Computed values

r2SCAN meta-GGA predicts that HfNbC2 [P-3m1] has an atomic volume of 12.5 Å³ per atom.